{"compound": "CeSI", "space_group": "Pbca", "method": "r2SCAN+rVV10", "gap slope with pressure [meV/GPa]": -8.5, "calculated gap slope with log volume [eV]": 0.37, "calculated least direct gap slope with log volume [eV]": 0.26, "log moment slope with log volume": 0.07, "hydrostatic bulk modulus [GPa]": 43.4}
{"compound": "Sr2PtRuO6", "space_group": "C2/m", "method": "r²SCAN", "bulk over shear modulus": 2.75, "longitudinal sound speed [km/s]": 5.29, "transverse sound speed [km/s]": 2.62, "mean sound speed [km/s]": 2.94, "Debye temperature [K]": 367, "minimum lattice thermal conductivity [W/(m K)]": 1.0}